With PBEsol+DMFT, we obtain for BaSrRu₂O₆ [#194] (at p = 6 GPa) an electronic heat capacity coefficient γ of 36.95 mJ/(mol K²). In experiments on Hf2Rh (Ti2Ni type, Fd-3m), the Sommerfeld coefficient is 8.16 mJ/(mol K²) (as-cast, low-temperature specific heat). With PBEsol+DMFT, we obtain for Hf₂Rh [#140] an electronic heat capacity coefficient γ of 8.682 mJ/(mol K²). Calculations on NbRh₂Al₃ [#123] with PBEsol+DMFT yield an electronic heat capacity coefficient γ of 6.546 mJ/(mol K²). Calculations on BaSrCo₄P₈ [#123] ((001)-plane biaxial strain: +2%) with PBEsol+DMFT yield an electronic heat capacity coefficient γ of 27.90 mJ/(mol K²). With PBEsol+DMFT, we obtain for MgYNi₂Ga₂ [#12] an electronic heat capacity coefficient γ of 10.158 mJ/(mol K²). Calculations on HfZr₂CoNi₂Al₃ [#38] ((001)-plane biaxial strain: +1%) with PBEsol+DMFT yield an electronic heat capacity coefficient γ of 16.110 mJ/(mol K²). Calculations on ZrTiIr [#74] with PBEsol+DMFT yield an electronic heat capacity coefficient γ of 6.126 mJ/(mol K²). With PBEsol+DMFT, we obtain for CaCo2Pb2 [I4/mmm] an electronic heat capacity coefficient γ of 9.095 mJ/(mol K²). With PBEsol+DMFT, we obtain for V₃PdN [#221] an electronic heat capacity coefficient γ of 16.855 mJ/(mol K²). Calculations on ZrVRu₂ [#123] with PBEsol+DMFT yield an electronic heat capacity coefficient γ of 14.996 mJ/(mol K²). Calculations on BaRh₂GeAs [#42] with PBEsol+DMFT yield an electronic heat capacity coefficient γ of 5.810 mJ/(mol K²). Calculations on Co7In [Fm-3m] with PBEsol+DMFT yield an electronic heat capacity coefficient γ of 149.52 mJ/(mol K²).